## GaIn₃Sr₃ in C2/m, No. 12
r²SCAN results
occupation n_5s per In atom: 1.4
occupied In 5s band centre relative to E_F: -5.20 eV
occupation n_5p per In atom: 2.6
occupied In 5p band centre relative to E_F: -1.57 eV
occupation n_4s per Ga atom: 1.2
occupied Ga 4s band centre relative to E_F: -6.22 eV

## Al₂O₁₁Te₄ in P2₁/c, No. 14
r²SCAN results
hole effective mass m_h* at 19° from the (100) normal: 1.2 m_0
m* of holes at 19° from the c-axis: 5.4 m_0
hole effective mass along the b axis: 10 m_0

## Au₂BiIn in P-1, No. 2
PET-OMat-S (machine-learned potential) results
average volume per atom: 25 Å³ per atom

## amorphous 47.4HfO₂–37SiO₂–15.6Al₂O₃ (mol%)
r²SCAN+rVV10 results
remark: a learned potential made the glass
optical dielectric constant: 3.12
static dielectric constant ε_0: 9.55

## Au₂V in Immm, No. 71
PBEsol results
remark: not the ground state
bulk modulus K: 172 GPa

## FeKN₃Np in P-1, No. 2
r²SCAN results
E(VB) − E(VB−1) in the spin channel of the valence-band maximum: 0.00 eV

## Zn₀.₆₈₇₅Mg₀.₃₁₂₅S₀.₁₂₅Se₀.₈₇₅/Zn₀.₆₂₅Cd₀.₃₇₅S₀.₈₁₂₅Se₀.₁₈₇₅ heterostructure, (110) orientation, at the in-plane lattice constant of ZnSe
HSE06 + SOC results
conduction-band offset (Zn₀.₆₂₅Cd₀.₃₇₅S₀.₈₁₂₅Se₀.₁₈₇₅ minus Zn₀.₆₈₇₅Mg₀.₃₁₂₅S₀.₁₂₅Se₀.₈₇₅): -0.409 eV
valence-band offset (Zn₀.₆₈₇₅Mg₀.₃₁₂₅S₀.₁₂₅Se₀.₈₇₅ minus Zn₀.₆₂₅Cd₀.₃₇₅S₀.₈₁₂₅Se₀.₁₈₇₅): 0.183 eV
calculated bandgap of Zn₀.₆₈₇₅Mg₀.₃₁₂₅S₀.₁₂₅Se₀.₈₇₅: 2.680 eV
calculated bandgap of Zn₀.₆₂₅Cd₀.₃₇₅S₀.₈₁₂₅Se₀.₁₈₇₅: 2.454 eV

## AlN₂PZr₄ in P-6m2, No. 187
r²SCAN results
average Bader charge of Zr: 1.62 e
average Bader charge of Al: -0.98 e
average Bader charge of P: -1.60 e
average Bader charge of N: -1.96 e

## La4Ga2O9 in P21/c, (20-1) surface, ending in GaO2 over La4O5, from the bulk band edges
r²SCAN results
surface ionization potential (IP): 5.4 eV

## KAuCl₄ (potassium chloroaurate) in P2₁/c, No. 14
r²SCAN+rVV10 results
first-order pressure coefficient of the electronic gap: -86.6 meV/GPa
calculated V(dE_g/dV): 1.38 eV
calculated volume deformation potential of the minimum direct band gap: 1.38 eV
bulk modulus B: 16.0 GPa

## TaNb3S6 in P6322
r²SCAN results
closest Nb–S contact distance: 2.48 Å
closest Ta–S contact distance: 2.48 Å

## MoS₂ (moly disulfide) in P-6m2, No. 187, electrons
r²SCAN + SOC results
(S²σ/τ)_max at T = 300 K: 24 ×10¹⁰ W/(m K² s)
(S²σ/τ)_max at T = 600 K: 64 ×10¹⁰ W/(m K² s)
(S²σ/τ)_max at T = 900 K: 94 ×10¹⁰ W/(m K² s)

## Zr2SnPtSe8 in P3m1, S substituting for Se (site 3 of 8), 1 in 32
optPBE-vdW results
calculated highest occupied to lowest unoccupied eigenvalue gap: 0.139 eV

## YTaO₄(001)/trigonal SiO₂(10-10) heterointerface
r²SCAN+rVV10 with HSE06 band edges results
valence-band offset (YTaO₄ minus SiO₂): 1.40 eV
conduction-band offset (YTaO₄ minus SiO₂): -0.832 eV

## Al₄LaSi₃ in Cmcm, No. 63
PBEsol results
ΔE_f: -0.2 eV atom⁻¹

## In₄MnS₈Sn in R3m, No. 160, temperature: 300 K
r²SCAN results
frequency at 50% cumulative lattice thermal conductivity: 33 cm-1
frequency at 90% cumulative lattice thermal conductivity: 93 cm-1

## Al₂GaP₂Sb in I-4m2, No. 119
vdW-DF-cx results
lowest zone-center optical phonon frequency (negative if imaginary): 67.81 cm-1

## CrCs₂Cu₃F₁₂ in R-3m, No. 166
r²SCAN+U results
electric field gradient V_zz at Cs: -0.39 ×10²¹ V/m²
electric field gradient asymmetry η at the cesium nucleus: 0.39
Cs quadrupolar coupling constant C_Q (absolute value): 0.032 MHz
highest zero-field quadrupole resonance frequency of the Cs nuclei: 0.007 MHz
electric field gradient V_zz at Cu: -21.9 ×10²¹ V/m²
electric field gradient asymmetry η at the copper nucleus: 0.02

## AsBiHf₂ in R-3m, No. 166
PBEsol results
ΔE_f: -0.6 eV atom⁻¹

## Y₂SiO₅ (yttrium oxyorthosilicate) in P2₁/c, No. 14, missing oxygen atom, on the 4e position, fractional coordinates 0.29, 0.07, 0.34
r²SCAN with HSE06 band edges results
number of unpaired spins in charge state +2: 0.00
number of unpaired spins in charge state 0: 0.00
number of unpaired spins in charge state -1: 1
number of unpaired spins in charge state -2: 0.00

## GeSi₅ in Imm2, No. 44, constrained to the SnSi₅ lattice
r²SCAN results
calculated E_gap: 0.8 eV

## MoO₁₁P₃Pb₂ in P2₁/c, No. 14
r²SCAN+U shifted to the HSE06 gap results
refractive index along the b axis at 589 nm: 1.93
RI at 589 nm (close to the ab-plane normal): 1.95
real part of the refractive index at 589 nm with the electric field 3° off the a axis: 1.97

## Ca₄LaO(BO₃)₃ (lanthanum calcium oxoborate) in Cm, No. 8, calcium on the lanthanum site, in the growth limit that most favours this defect
r²SCAN with HSE06 band edges results
remark: further charges may be stable
E_form at the VBM (q = 0): 1.18 eV
E_form at the VBM (q = -1): 2.54 eV

## Cl₆CsSnY(11-20) slab in P312, No. 149, 7.2 Å thick film
HSE12s results
calculated E_gap: 4.9 eV

## BiBrCa₄Te₂ in I4/mmm, No. 139, P = 1.5 GPa
LDA results
remark: without LO-TO splitting
highest phonon wavenumber at q = 0 (without LO–TO splitting): 201 cm-1

## Au₃Hg in Pmma, No. 51
G₀W₀@r²SCAN results
τ_e at 2 eV (G₀W₀): 15.3 fs
G0W0 electron inelastic mean free path at 2 eV: 15.3 nm
G0W0 electron inelastic mean free path at 5 eV: 2.9 nm
τ_h at 2 eV (G₀W₀): 25.7 fs
G0W0 hole inelastic mean free path at 2 eV: 10.0 nm

## Si(110)/rhombohedral BaTiO₃(11-20) heterointerface
r²SCAN+rVV10 with HSE06 band edges results
valence-band offset (Si minus BaTiO₃): 3.00 eV
conduction-band offset (Si minus BaTiO₃): 0.45 eV

## B₃H₁₁LiN in Cc, No. 9
r²SCAN+rVV10 and r²SCAN results
frequency of the strongest IR mode: 2497 cm-1
highest infrared intensity among the vibrational modes: 622 km/mol
sum of IR intensities: 3344 km/mol
largest ω_LO among the polar modes: 3555 cm-1

## CNTa₂Ti₂ in Imm2, No. 44
PBEsol results
ΔE_f: -0.9 eV atom⁻¹

## Cu₃S₂Se₂V in Cmm2, No. 35, temperature: 600 K
r²SCAN results
κ_ph: 3.7 W/(m·K)
lattice thermal conductivity without isotope scattering: 3.7 W/(m·K)
lattice thermal conductivity of a polycrystal with 100 nm grains: 2.3 W/(m·K)
phonon thermal diffusivity D_ph: 1.9 mm²/s
volumetric specific heat at constant volume: 1.96 MJ/(m³ K)
heat-capacity-weighted relative anharmonic linewidth (% of phonon frequency): 3.8

## B₄MoNbReV in Amm2, No. 38, biaxial ε_∥ = +1%, (100) plane
rMS-RPBEl results
electronic density of states near the Fermi level (within about 0.4 eV): 0.436 states/eV per atom

## AuK₅P₂ in P6₃/mmc, No. 194
HSE06 + SOC results
conductivity-to-relaxation-time ratio (undoped, a direction, 900 K): 0.0072 ×10¹⁸ per Ω m s